DFT results

vdW-DF3-opt2 predicts that cubic SrF2 (space group Fm-3m) has a unit cell volume of 193.8 Å³ and a number of atoms in the cell of 12. HSE06 gives trigonal BaCaIrZn6 (space group P3m1) a unit cell volume (9 atoms) of 185.0 Å³. EAM (force field) gives C15 TiCo2 (space group Fd-3m) a unit cell volume of 314.6 Å³ and a number of formula units Z of 8. r2SCAN predicts that tetragonal Si7C6 (space group P-4m2) has a unit cell volume of 580.8 Å³ and a number of formula units Z of 4. SG4 predicts that monoclinic ordered CsNa1.5Li0.5As (space group Pm) has a unit cell volume (8 atoms) of 253.2 Å³. r2SCAN gives orthorhombic CaPdIn2 (space group Cmcm) a unit cell volume (16 atoms) of 363.8 Å³. EAM (force field) predicts that fcc Ti has a unit cell volume of 71.72 Å³ and a number of atoms in the cell of 4. PBEsol gives monoclinic SrCaMgS3 (space group C2/c) a unit cell volume (24 atoms) of 532.4 Å³. r2SCAN gives orthorhombic MgCdTe2 (space group Amm2) a unit cell volume of 560.3 Å³ and a number of formula units Z of 4. LDA predicts that rhombohedral MgZn5S4Te2 (space group R3) has a unit cell volume (hexagonal axes, Z = 3) of 780.4 Å³. r2SCAN predicts that β-LiAl (space group Fd-3m) has a unit cell volume of 253.5 Å³, a number of atoms in the cell of 16 and a volume per atom of 15.84 Å³. revPBE+D3 predicts that mullite-type Bi2Fe4O9 (remark: D3 may have made this false) has a unit cell volume (30 atoms) of 406.5 Å³. PBEsol+D3 predicts that zinc-blende GaBi (space group F-43m) has a unit cell volume of 248.4 Å³ and a number of formula units Z of 4. GFN1-xTB (tight binding) predicts that monoclinic NbTi5C2N2 (space group C2) has a unit cell volume of 212.1 Å³ and a number of atoms in the cell of 20. r2SCAN gives tetragonal NbBeAs (space group P4/nmm) a unit cell volume (6 atoms) of 94.02 Å³. MACE-MPA-0 (machine-learned potential) predicts that rhombohedral Mg2TiSiO6 (space group R3) has a unit cell volume (hexagonal axes) of 293.8 Å³ and a number of atoms in the cell of 30. r²SCAN+rVV10 gives triclinic C12H14MgN4O10 (space group P-1) a unit cell volume of 372.7 Å³ and a number of formula units Z of 1. r2SCAN predicts that trigonal CdZn2Te3 (space group P3m1) has a unit cell volume (Z = 1) of 184.3 Å³. r²SCAN+rVV10 predicts that Hg2Zn2Te3S (space group C2) has a unit cell volume of 459.4 Å³ and a number of atoms in the cell of 16. PBEsol gives rhombohedral Be2Cd2HgS5 (space group R3m) a unit cell volume (hexagonal axes) of 609.7 Å³ and a number of formula units Z of 3. HSE06 predicts that rhombohedral ScInS2 (space group R-3m) has a unit cell volume (hexagonal axes) of 273.3 Å³ and a number of atoms in the cell of 12. r2SCAN gives cubic Sc2RuAu (space group Pm-3m) a unit cell volume (Z = 4) of 284.6 Å³. r²SCAN+D4 predicts that B2 YRh (space group Pm-3m) has a unit cell volume (Z = 1) of 39.48 Å³. r²SCAN+U gives triclinic Cs4K3NiO2(O2)3 (space group P-1) a unit cell volume of 699.8 Å³ and a number of atoms in the cell of 32. PBEsol predicts that orthorhombic AlB2P2As (space group Imm2) has a unit cell volume (Z = 2) of 178.8 Å³. EAM (force field) gives orthorhombic TaPt2Ni (space group Pmmn) a unit cell volume (8 atoms) of 116.5 Å³. r²SCAN+rVV10 gives orthorhombic Cs3InP2 (space group Ibam) a unit cell volume (Z = 4) of 888.5 Å³. r2SCAN gives TiTaNi2Al4 (space group Pmm2) a unit cell volume of 114.5 Å³ and a number of atoms in the cell of 8. r²SCAN+SOC predicts that BAl2N3 (space group Cc) has a unit cell volume of 210.7 Å³ and a number of atoms in the cell of 24. PBE predicts that orthorhombic MnFeCo3Ni3 (space group Pmmm) (remark: doubtful) has a unit cell volume (Z = 1) of 89.37 Å³. r2SCAN predicts that orthorhombic MgCo2O4 (space group Imma) has a unit cell volume of 270.8 Å³ and a number of formula units Z of 4. PBEsol gives orthorhombic BeZn2S2Te (space group Imm2) a unit cell volume of 240.9 Å³ and a number of formula units Z of 2.